Simulation summary

With r2SCAN, we obtain for copper aluminum selenide (CuAl5Se8) (C2) (remark: signs depend on the cell's orientation) an ionic contribution to the Pockels coefficient r12 of -0.26 pm/V, an ionic contribution to the Pockels coefficient r61 of -0.22 pm/V, an ionic contribution to the Pockels coefficient r32 of 0.26 pm/V, an ionic contribution to the Pockels coefficient r43 of 0.26 pm/V, an ionic contribution to the Pockels coefficient r22 of -0.11 pm/V and an ionic contribution to the Pockels coefficient r52 of 0.03 pm/V.